First-principles data

| formula | symmetry | case | method | remark | result |
|---|---|---|---|---|---|
| monoclinic scandium oxyfluoride | - | (111̄) surface, outermost layer F, subsurface O | r2SCAN meta-GGA | - | position of filled surface states above the valence band edge 0.11 eV; directionally averaged tensile surface stress 2.4 N/m |
| C₅H₁₀ErNO₈ | P2₁, No. 4 | (102̄) surface, outermost layer H (out of HO), subsurface H, O (out of 3 O), H₂N (out of H₄NO), half a plane of C, CH, H, H (out of CHO), O (out of HO₂), HO (out of HO₂), CO (out of CHO), half a plane of C, H₂O (out of H₄NO), 2 O (out of 3 O), Er, C, O (out of HO) and HO | r²SCAN+rVV10 | 4f levels left out | position of filled surface states above the valence band edge 0.20 eV; directionally averaged tensile surface stress -0.1 N/m |
| GaGd₃O₆ | Cmc2₁, No. 36 | (010) surface, outermost layer 2 O, subsurface O and 3 Gd | r2SCAN meta-GGA | - | position of filled surface states above the valence band edge 0.53 eV; empty surface state depth below EC 0.33 eV; directionally averaged tensile surface stress 1.9 N/m |
| Mn₂Ba₂As₂O | C2/m, No. 12 | (201̄) surface, outermost layer As, subsurface Mn | r2SCAN meta-GGA | - | position of filled surface states above the valence band edge 0.62 eV; directionally averaged tensile surface stress 0.1 N/m |
| spinel MgIn2O4 | Fd-3m | (110) surface, ending in half a plane of InO2 over MgInO2 | r2SCAN meta-GGA | - | position of filled surface states above the valence band edge 0.74 eV; directionally averaged tensile surface stress -0.4 N/m |
| SrCaN2 | C2/m | (31-1) surface, ending in Ca over Sr2N4 | r2SCAN meta-GGA | - | position of filled surface states above the valence band edge 0.11 eV; directionally averaged tensile surface stress 1.0 N/m |
| HgRbSbSe₃ | P2₁/c, No. 14 | (010) surface, outermost layer Rb (out of RbSe), subsurface half a plane of Hg, Se (out of RbSe) and 2 Se | r²SCAN+rVV10 | - | position of filled surface states above the valence band edge 0.12 eV; directionally averaged tensile surface stress -0.5 N/m |
| MnNaRb₂O₄ | P2₁/m, No. 11 | (100) surface, outermost layer Na, subsurface 2 O | r²SCAN+U | - | position of filled surface states above the valence band edge 0.35 eV; empty surface state depth below EC 0.11 eV; directionally averaged tensile surface stress -0.2 N/m |
| CuSrSF | P4/nmm, No. 129 | (102) surface, outermost layer CuF, subsurface SrS | r2SCAN meta-GGA | - | position of filled surface states above the valence band edge 0.30 eV; empty surface state depth below EC 0.14 eV; directionally averaged tensile surface stress 1.0 N/m |
| calcium zirconium phosphate | R3̄, No. 148 | (011̄2) surface, outermost layer P, subsurface O | r2SCAN meta-GGA | - | position of filled surface states above the valence band edge 0.81 eV; empty surface state depth below EC 0.35 eV; directionally averaged tensile surface stress 0.6 N/m |